First-principles data

elemental silicon, antimony-chlorine pair (Sb_Si–Clᵢ)
functional: HSE
metastable charge-state transition level (0/1+) referenced to the VBM: 0.57 eV
metastable charge-state transition level (0/1+) under the CBM: 0.58 eV